Calculated properties

## rhombohedral Au5Pd (R32)
DFT (LDA) results
unit cell volume (hexagonal axes, Z = 3): 295.7 Å³